Simulation summary

Task: estimate the r²SCAN+U result for In2GaCrO6 [R3, rhombohedral].
Answer: average spin moment ms per Cr site including the moments it induces 3 μ_B

Task: estimate the r²SCAN with HSE06 band edges result for an As_Se center in BiRhSe [P2_13, cubic].
Answer: transition level ε(0/1−) measured from the VBM 0.00 eV and transition level ε(0/1−) measured down from the CBM 0.70 eV

Task: estimate the DFT-r2SCAN result for CaPd6Bi4 [P-6m2, hexagonal].
Answer: number of electrons in occupied 4d states per Pd atom 9.4, EF-referenced center of mass of the occupied Pd 4d partial DOS -2.97 eV, number of electrons in occupied 6s states per Bi atom 1.7, EF-referenced center of mass of the occupied Bi 6s partial DOS -11.48 eV, number of electrons in occupied 6p states per Bi atom 3.4 and EF-referenced center of mass of the occupied Bi 6p partial DOS -3.53 eV

Q: What does DFT-r2SCAN give for CaCuF6 [R-3m, rhombohedral]?
A: The average Bader volume per Ca atom is 11.9 Å3, the average Bader volume per Cu atom is 6.4 Å3 and the average Bader volume per F atom is 12.1 Å3.